Calculated properties

HSE06+SOC run on AgCuHgGeS4 in I-4, no. 82 finished: intrinsic σ/τ at 600 K = 0.00023 ×10¹⁸ per Ω m s, intrinsic σ/τ at 900 K = 0.013 ×10¹⁸ per Ω m s
HSE06+SOC run on K2SrCdSb2 in Pmc21, no. 26 finished: intrinsic electrical conductivity in the a direction divided by the relaxation time at 600 K = 0.0032 ×10¹⁸ per Ω m s, intrinsic electrical conductivity in the a direction divided by the relaxation time at 900 K = 0.066 ×10¹⁸ per Ω m s, conductivity-to-relaxation-time ratio (undoped, b direction, 600 K) = 0.0013 ×10¹⁸ per Ω m s, conductivity-to-relaxation-time ratio (undoped, b direction, 900 K) = 0.024 ×10¹⁸ per Ω m s, intrinsic σ/τ along c at 600 K = 0.0024 ×10¹⁸ per Ω m s, intrinsic σ/τ along c at 900 K = 0.043 ×10¹⁸ per Ω m s
r2SCAN+SOC run on Sb2TeS5 in Cmcm, no. 63 (remark: The undoped crystal's own electrons and holes change the coefficient by 10 μV/K or more up to 10¹⁹ per cm³ at 600 K and up to 10²⁰ at 900 K, and the second set's often at heavier doping and lower temperature too. Those values, of which some even have their sign reversed, hang on the gap, and on giving electrons and holes the same relaxation time. r2SCAN usually makes a gap too narrow) finished: intrinsic σ/τ at 300 K = 0.0021 ×10¹⁸ per Ω m s, intrinsic σ/τ at 600 K = 0.35 ×10¹⁸ per Ω m s, intrinsic σ/τ at 900 K = 2.4 ×10¹⁸ per Ω m s
r2SCAN+SOC run on Zr2CuGe4 in Cmcm, no. 63 (remark: The undoped crystal's own electrons and holes change the coefficient by 10 μV/K or more up to 10²¹ per cm³ at 300 K, up to 10²¹ at 600 K and up to 10²¹ at 900 K, and the second set's often at heavier doping and lower temperature too. Those values hang on the overlap, and on giving electrons and holes the same relaxation time) finished: intrinsic σ/τ along c at 300 K = 280 ×10¹⁸ per Ω m s, intrinsic σ/τ along c at 600 K = 280 ×10¹⁸ per Ω m s, intrinsic σ/τ along c at 900 K = 270 ×10¹⁸ per Ω m s
r2SCAN+SOC run on Ga2SiSe in I-42d finished: intrinsic electrical conductivity in the a direction divided by the relaxation time at 600 K = 2.7e-05 ×10¹⁸ per Ω m s, intrinsic electrical conductivity in the a direction divided by the relaxation time at 900 K = 0.0044 ×10¹⁸ per Ω m s, intrinsic σ/τ along c at 600 K = 2.8e-05 ×10¹⁸ per Ω m s, intrinsic σ/τ along c at 900 K = 0.0045 ×10¹⁸ per Ω m s
r2SCAN+SOC run on Bi2MgO6 in P42/mnm (remark: The undoped crystal's own electrons and holes change the coefficient by 10 μV/K or more up to 10¹⁹ per cm³ at 300 K, up to 10²⁰ at 600 K and up to 10²⁰ at 900 K, and the second set's often at heavier doping and lower temperature too. Those values, of which some even have their sign reversed, hang on the gap, and on giving electrons and holes the same relaxation time. r2SCAN usually makes a gap too narrow. HSE06 gives these bands a gap of 1.09 eV) finished: intrinsic electrical conductivity in the a direction divided by the relaxation time at 300 K = 0.10 ×10¹⁸ per Ω m s, intrinsic electrical conductivity in the a direction divided by the relaxation time at 600 K = 0.95 ×10¹⁸ per Ω m s, intrinsic electrical conductivity in the a direction divided by the relaxation time at 900 K = 2.5 ×10¹⁸ per Ω m s, intrinsic σ/τ along c at 600 K = 0.94 ×10¹⁸ per Ω m s, intrinsic σ/τ along c at 900 K = 2.5 ×10¹⁸ per Ω m s
r2SCAN+SOC run on BaSrTi2N4 in P4mm, no. 99 (remark: The undoped crystal's own electrons and holes change the coefficient by 10 μV/K or more up to 10¹⁸ per cm³ at 900 K, and the second set's often at heavier doping and lower temperature too. Those values hang on the gap, and on giving electrons and holes the same relaxation time. r2SCAN usually makes a gap too narrow. HSE06 gives these bands a gap of 1.83 eV) finished: intrinsic σ/τ at 600 K = 0.00044 ×10¹⁸ per Ω m s, intrinsic σ/τ at 900 K = 0.025 ×10¹⁸ per Ω m s
r2SCAN+SOC run on Ba2Ag2HfSe5 in C2/m, no. 12 (remark: The undoped crystal's own electrons and holes change the coefficient by 10 μV/K or more up to 10¹⁸ per cm³ at 600 K and up to 10¹⁹ at 900 K, and the second set's often at heavier doping and lower temperature too. Those values, of which some even have their sign reversed, hang on the gap, and on giving electrons and holes the same relaxation time. r2SCAN usually makes a gap too narrow. HSE06 gives these bands a gap of 0.85 eV) finished: intrinsic σ/τ along the most conductive axis at 300 K = 0.00061 ×10¹⁸ per Ω m s, intrinsic σ/τ along the most conductive axis at 600 K = 0.12 ×10¹⁸ per Ω m s, intrinsic σ/τ along the most conductive axis at 900 K = 0.88 ×10¹⁸ per Ω m s, σ/τ (no doping, second principal direction, T = 300 K) = 0.00019 ×10¹⁸ per Ω m s, σ/τ (no doping, second principal direction, T = 600 K) = 0.033 ×10¹⁸ per Ω m s, σ/τ (no doping, second principal direction, T = 900 K) = 0.22 ×10¹⁸ per Ω m s
r2SCAN+SOC run on CdGaSbTe in R3m, no. 160 (remark: The undoped crystal's own electrons and holes change the coefficient by 10 μV/K or more up to 10¹⁸ per cm³ at 300 K, up to 10¹⁹ at 600 K and up to 10¹⁹ at 900 K, and the second set's often at heavier doping and lower temperature too. Those values, of which some even have their sign reversed, hang on the gap, and on giving electrons and holes the same relaxation time. r2SCAN usually makes a gap too narrow. HSE06 gives these bands a gap of 0.41 eV) finished: intrinsic electrical conductivity in the a direction divided by the relaxation time at 300 K = 0.081 ×10¹⁸ per Ω m s, intrinsic electrical conductivity in the a direction divided by the relaxation time at 600 K = 0.59 ×10¹⁸ per Ω m s, intrinsic electrical conductivity in the a direction divided by the relaxation time at 900 K = 1.6 ×10¹⁸ per Ω m s, intrinsic σ/τ along c at 300 K = 0.034 ×10¹⁸ per Ω m s, intrinsic σ/τ along c at 600 K = 0.23 ×10¹⁸ per Ω m s, intrinsic σ/τ along c at 900 K = 0.52 ×10¹⁸ per Ω m s
r2SCAN+SOC run on Mg3HgTe4 in P-43m finished: intrinsic σ/τ at 900 K = 0.0017 ×10¹⁸ per Ω m s
r2SCAN+SOC run on β-GaSe in P63/mmc finished: intrinsic σ/τ at 900 K = 0.0010 ×10¹⁸ per Ω m s
r2SCAN+SOC run on Ba2Mg2Sb3 in C2/m, no. 12 (remark: The undoped crystal's own electrons and holes change the coefficient by 10 μV/K or more up to 10¹⁸ per cm³ at 600 K and up to 10¹⁹ at 900 K, and the second set's often at heavier doping and lower temperature too. Those values hang on the gap, and on giving electrons and holes the same relaxation time. r2SCAN usually makes a gap too narrow. HSE06 gives these bands a gap of 0.68 eV) finished: intrinsic σ/τ at 300 K = 0.00038 ×10¹⁸ per Ω m s, intrinsic σ/τ at 600 K = 0.081 ×10¹⁸ per Ω m s, intrinsic σ/τ at 900 K = 0.54 ×10¹⁸ per Ω m s
HSE06+SOC run on BiSe2 in C2/m, no. 12 finished: intrinsic σ/τ along the most conductive axis at 300 K = 0.00039 ×10¹⁸ per Ω m s, intrinsic σ/τ along the most conductive axis at 600 K = 0.094 ×10¹⁸ per Ω m s, intrinsic σ/τ along the most conductive axis at 900 K = 0.71 ×10¹⁸ per Ω m s, σ/τ (no doping, second principal direction, T = 300 K) = 0.00026 ×10¹⁸ per Ω m s, σ/τ (no doping, second principal direction, T = 600 K) = 0.072 ×10¹⁸ per Ω m s, σ/τ (no doping, second principal direction, T = 900 K) = 0.61 ×10¹⁸ per Ω m s
r2SCAN+SOC run on Cu2HgSnTe3Se in Cm, no. 8 (remark: The undoped crystal's own electrons and holes change the coefficient by 10 μV/K or more up to 10²⁰ per cm³ at 300 K, up to 10²⁰ at 600 K and up to 10²⁰ at 900 K, and the second set's often at heavier doping and lower temperature too. Those values, of which some even have their sign reversed, hang on the overlap, and on giving electrons and holes the same relaxation time. r2SCAN can close a real gap. HSE06 gives these bands a gap of 0.15 eV) finished: intrinsic σ/τ at 300 K = 6.6 ×10¹⁸ per Ω m s, intrinsic σ/τ at 600 K = 8.5 ×10¹⁸ per Ω m s, intrinsic σ/τ at 900 K = 11 ×10¹⁸ per Ω m s
HSE06+SOC run on Sn2TeSe6 in C2/m, no. 12 finished: smallest eigenvalue of the σ/τ tensor at zero doping and 300 K = 2e-05 ×10¹⁸ per Ω m s, smallest eigenvalue of the σ/τ tensor at zero doping and 600 K = 0.017 ×10¹⁸ per Ω m s, smallest eigenvalue of the σ/τ tensor at zero doping and 900 K = 0.21 ×10¹⁸ per Ω m s
r2SCAN+SOC run on AgMg2InSe4 in Cm (remark: The undoped crystal's own electrons and holes change the coefficient by 10 μV/K or more up to 10¹⁸ per cm³ at 600 K and up to 10¹⁹ at 900 K, and the second set's often at heavier doping and lower temperature too. Those values, of which some even have their sign reversed, hang on the gap, and on giving electrons and holes the same relaxation time. r2SCAN usually makes a gap too narrow. HSE06 gives these bands a gap of 1.15 eV) finished: intrinsic σ/τ along the most conductive axis at 600 K = 0.024 ×10¹⁸ per Ω m s, intrinsic σ/τ along the most conductive axis at 900 K = 0.29 ×10¹⁸ per Ω m s, σ/τ (no doping, second principal direction, T = 600 K) = 0.015 ×10¹⁸ per Ω m s, σ/τ (no doping, second principal direction, T = 900 K) = 0.17 ×10¹⁸ per Ω m s, smallest eigenvalue of the σ/τ tensor at zero doping and 600 K = 0.011 ×10¹⁸ per Ω m s, smallest eigenvalue of the σ/τ tensor at zero doping and 900 K = 0.12 ×10¹⁸ per Ω m s
HSE06+SOC run on BiInSe2 in C2/m, no. 12 finished: intrinsic σ/τ at 300 K = 19 ×10¹⁸ per Ω m s, intrinsic σ/τ at 600 K = 20 ×10¹⁸ per Ω m s, intrinsic σ/τ at 900 K = 22 ×10¹⁸ per Ω m s